Computed values

When TiPd12Bi3 (P4/mmm) is calculated with DFT (r2SCAN), the resistivity times mean free path along worst axis is 23.4 ×10⁻¹⁶ Ω m². When Zr₅GeBi₃ (P6₃/mcm, hexagonal) is calculated with DFT (r2SCAN), the resistivity times mean free path along worst axis is 34.9 ×10⁻¹⁶ Ω m². When MgTi2In3 (P4/mmm) is calculated with DFT (r2SCAN), the resistivity times mean free path along worst axis is 41.9 ×10⁻¹⁶ Ω m². We ran DFT (r2SCAN) on Zr₂CoZn intermetallic (Amm2, orthorhombic) and found that its resistivity times mean free path along worst axis is 26.5 ×10⁻¹⁶ Ω m². We ran DFT (r2SCAN) on Ag₅Ga₄ intermetallic (I4/mmm, tetragonal) and found that its resistivity times mean free path along worst axis is 10.8 ×10⁻¹⁶ Ω m². We ran DFT (r2SCAN) on PrPdSn intermetallic (Pnma, orthorhombic) and found that its resistivity times mean free path along worst axis is 25.9 ×10⁻¹⁶ Ω m². When the scandium zirconium aluminum nitride Sc₂Zr₄Al₃N₃ (C2/c, monoclinic) is calculated with DFT (r2SCAN), the resistivity times mean free path along worst axis is 48.1 ×10⁻¹⁶ Ω m². We ran DFT (r2SCAN) on the lanthanum aluminum germanide La₃Al₂Ge₂ (C2/m, monoclinic) and found that its resistivity times mean free path along worst axis is 31.0 ×10⁻¹⁶ Ω m². When ScZrCu intermetallic (I4mm, tetragonal) is calculated with DFT (r2SCAN), the resistivity times mean free path along worst axis is 30.3 ×10⁻¹⁶ Ω m² and the spin polarisation of current is 10 %. We ran DFT (r2SCAN) on the hafnium zirconium silicide Hf₃ZrSi₄ (Pm, monoclinic) and found that its resistivity times mean free path along worst axis is 35.6 ×10⁻¹⁶ Ω m². We ran r2SCAN+U on the strontium bismuth nickel oxide Sr₅BiNi₂O₁₀ (I4/mmm, tetragonal) and found that its resistivity times mean free path along worst axis is 66.8 ×10⁻¹⁶ Ω m² and its spin polarisation of current is 98 %. We ran DFT (r2SCAN) on Cu₆Au₅In intermetallic (Cmmm, orthorhombic) and found that its resistivity times mean free path along worst axis is 9.88 ×10⁻¹⁶ Ω m². We ran r2SCAN+rVV10 on Ca5Zn2Bi5 (C2/m) and found that its resistivity times mean free path along worst axis is 77.5 ×10⁻¹⁶ Ω m². When PrPdAl intermetallic (P6̄2m, hexagonal) is calculated with DFT (r2SCAN), the resistivity times mean free path along worst axis is 29.2 ×10⁻¹⁶ Ω m². We ran DFT (r2SCAN) on Y3RhCu2 (P4/mmm) and found that its resistivity times mean free path along worst axis is 19.9 ×10⁻¹⁶ Ω m². When CaNbGe (P4/nmm) is calculated with DFT (r2SCAN), the resistivity times mean free path along worst axis is 89.5 ×10⁻¹⁶ Ω m².